DFT results

r2SCAN predicts that SrB5O7F3 (Cmc21) has an elastic constant (C44) of 13.7 GPa, an elastic constant (C55) of 96.9 GPa and an elastic constant (C66) of 13.0 GPa.

r2SCAN gives Pu2C3 (I-43d) an elastic constant (C11) of 218 GPa, an elastic constant (C12) of 63.5 GPa and an elastic constant (C44) of 81.1 GPa.

r2SCAN gives MoFePt$_{4}$ (C2/m) an elastic constant (C11) of 436 GPa, an elastic constant (C12) of 199 GPa, an elastic constant (C13) of 168 GPa, an elastic constant (C22) of 404 GPa, an elastic constant (C23) of 156 GPa and an elastic constant (C33) of 460 GPa.

r2SCAN predicts that HfNi$_{4}$Ag (F-43m) has an elastic constant (C11) of 305 GPa, an elastic constant (C12) of 142 GPa and an elastic constant (C44) of 104 GPa.

r²SCAN+rVV10 predicts that BaMgBiSb (I4/mmm) has an elastic constant (C11) of 82.8 GPa, an elastic constant (C12) of 22.1 GPa, an elastic constant (C13) of 19.5 GPa, an elastic constant (C33) of 52.7 GPa, an elastic constant (C44) of 24.9 GPa and an elastic constant (C66) of 36.7 GPa.

r²SCAN+rVV10 gives C$_{5}$H$_{16}$Cl$_{2}$MgO$_{9}$P$_{2}$ (P-1) an elastic constant (C11) of 34.6 GPa, an elastic constant (C12) of 10.9 GPa, an elastic constant (C13) of 8.3 GPa, an elastic constant (C22) of 39.2 GPa, an elastic constant (C23) of 12.4 GPa and an elastic constant (C33) of 19.4 GPa.

r2SCAN predicts that SrTiPt (P4/nmm) has an elastic constant (C11) of 121 GPa, an elastic constant (C12) of 47.9 GPa, an elastic constant (C13) of 38.9 GPa, an elastic constant (C33) of 47.3 GPa, an elastic constant (C44) of 25.9 GPa and an elastic constant (C66) of 27.7 GPa.

r²SCAN+rVV10 gives C$_{34}$H$_{30}$N$_{2}$NiO$_{12}$ (P-1) an elastic constant (C45) of -6.9 GPa, an elastic constant (C46) of 1.6 GPa and an elastic constant (C56) of -2.8 GPa.